When orthorhombic Nb₆CuAg₃ (Amm2, no. 38) is calculated with AM05 (remark: doubtful: it includes the strain energy of another functional's geometry), the energy relative to the composition-weighted average of Nb₃Cu₂ and Nb₃Ag₂ in their I4/mmm forms is 13.35 meV per atom.